Calculated properties

formula & space group & theory & result \\
\hline
triclinic Ba$_{4}$InPu$_{3}$O$_{12}$ & P$\bar{1}$ & r²SCAN+U & main component V$_{zz}$ of the EFG tensor at In 8.07 ×10²¹ V/m²; asymmetry parameter of the electric field gradient at In 0.30; magnitude of e²qQ/h at the In site 151 MHz; highest zero-field quadrupole resonance frequency of the In nuclei 24.9 MHz \\
tetragonal KTl$_{2}$InF$_{6}$ & I4/m & r2SCAN & main component V$_{zz}$ of the EFG tensor at In 0.188 ×10²¹ V/m²; asymmetry parameter of the electric field gradient at In 0.00; magnitude of e²qQ/h at the In site 3.50 MHz; highest zero-field quadrupole resonance frequency of the In nuclei 0.584 MHz \\
trigonal Mn$_{2}$Fe(CN)$_{6}$ & P$\bar{3}$1m & r2SCAN & main component V$_{zz}$ of the EFG tensor at C -6.69 ×10²¹ V/m²; asymmetry parameter of the electric field gradient at C 0.16; main component V$_{zz}$ of the EFG tensor at N -4.60 ×10²¹ V/m²; asymmetry parameter of the electric field gradient at N 0.02; magnitude of e²qQ/h at the N site 2.27 MHz; highest zero-field quadrupole resonance frequency of the N nuclei 1.71 MHz \\
Sc3RuGa3Sn2 & P-62m & r2SCAN & main component V$_{zz}$ of the EFG tensor at Sn -11.3 ×10²¹ V/m²; asymmetry parameter of the electric field gradient at Sn 0.00 \\
CaEu2TaO6 & P21/c & r2SCAN & main component V$_{zz}$ of the EFG tensor at Ca -1.13 ×10²¹ V/m²; asymmetry parameter of the electric field gradient at Ca 0.51; magnitude of e²qQ/h at the Ca site 1.12 MHz; highest zero-field quadrupole resonance frequency of the Ca nuclei 0.233 MHz; main component V$_{zz}$ of the EFG tensor at Ta -6.23 ×10²¹ V/m²; asymmetry parameter of the electric field gradient at Ta 0.93 \\
orthorhombic Sc$_{5}$RuGa$_{2}$ & Pbam & r2SCAN & main component V$_{zz}$ of the EFG tensor at Ru -12.3 ×10²¹ V/m²; asymmetry parameter of the electric field gradient at Ru 0.25; magnitude of e²qQ/h at the Ru site 137 MHz; highest zero-field quadrupole resonance frequency of the Ru nuclei 40.4 MHz; main component V$_{zz}$ of the EFG tensor at Ga 8.10 ×10²¹ V/m²; asymmetry parameter of the electric field gradient at Ga 0.06 \\
tetragonal TaRhPd$_{2}$ & P4/mmm & r2SCAN & main component V$_{zz}$ of the EFG tensor at Pd -7.49 ×10²¹ V/m²; asymmetry parameter of the electric field gradient at Pd 0.39; magnitude of e²qQ/h at the Pd site 120 MHz; highest zero-field quadrupole resonance frequency of the Pd nuclei 34.9 MHz \\
trigonal SrPbHgCl$_{6}$ & P$\bar{3}$1c & r²SCAN+rVV10 & main component V$_{zz}$ of the EFG tensor at Sr 1.89 ×10²¹ V/m²; asymmetry parameter of the electric field gradient at Sr 0.00; magnitude of e²qQ/h at the Sr site 13.9 MHz; highest zero-field quadrupole resonance frequency of the Sr nuclei 2.32 MHz; main component V$_{zz}$ of the EFG tensor at Pb 3.04 ×10²¹ V/m²; asymmetry parameter of the electric field gradient at Pb 0.00 \\
rhombohedral Li$_{3}$Y$_{3}$SnS$_{8}$ & R$\bar{3}$m & r2SCAN & main component V$_{zz}$ of the EFG tensor at Li 0.03 ×10²¹ V/m²; asymmetry parameter of the electric field gradient at Li 0.05; magnitude of e²qQ/h at the Li site 0.029 MHz; highest zero-field quadrupole resonance frequency of the Li nuclei 0.014 MHz; main component V$_{zz}$ of the EFG tensor at Y 3.08 ×10²¹ V/m²; asymmetry parameter of the electric field gradient at Y 0.33 \\
monoclinic KNa(O$_{2}$)$_{2}$ & P2/c & r2SCAN & main component V$_{zz}$ of the EFG tensor at K -1.56 ×10²¹ V/m²; asymmetry parameter of the electric field gradient at K 0.01; magnitude of e²qQ/h at the K site 2.27 MHz; highest zero-field quadrupole resonance frequency of the K nuclei 1.14 MHz; main component V$_{zz}$ of the EFG tensor at Na 0.58 ×10²¹ V/m²; asymmetry parameter of the electric field gradient at Na 0.39 \\
tetragonal Ba$_{2}$Zn$_{4}$Ge$_{3}$Si & P$\bar{4}$m2 & r2SCAN & main component V$_{zz}$ of the EFG tensor at Ba 3.70 ×10²¹ V/m²; asymmetry parameter of the electric field gradient at Ba 0.10; magnitude of e²qQ/h at the Ba site 21.1 MHz; highest zero-field quadrupole resonance frequency of the Ba nuclei 10.6 MHz; main component V$_{zz}$ of the EFG tensor at Si -5.47 ×10²¹ V/m²; asymmetry parameter of the electric field gradient at Si 0.00 \\
monoclinic BaSr$_{2}$Ag$_{2}$ & P2$_{1}$/m & r2SCAN & main component V$_{zz}$ of the EFG tensor at Ba 9.32 ×10²¹ V/m²; asymmetry parameter of the electric field gradient at Ba 0.20; magnitude of e²qQ/h at the Ba site 53.2 MHz; highest zero-field quadrupole resonance frequency of the Ba nuclei 26.8 MHz \\